Simulation summary

| formula | space group | method | cohesive energy per atom [eV/atom] |
|---|---|---|---|
| RbC8 | Fddd | DFT-r2SCAN | 6.91 |
| α-Li2IrO3 | C2/m | r2SCAN+rVV10 | 4.80 |